MnK2Se2 in No. 72 | r2SCAN+rVV10 | total magnetic moment per formula unit 0.00 μB